First-principles data

DFT-r2SCAN predicts that CoRuIr3 in C2/m has an energy above hull of 36 meV/atom, a cohesive energy of 6.48 eV/atom, a states at Fermi level of 0.87 per eV per atom, an unenhanced Sommerfeld coefficient of 10.30 mJ/(mol K²), a density of 18.12 g/cm³ and a formation energy with spin-orbit coupling of -0.002 eV/atom.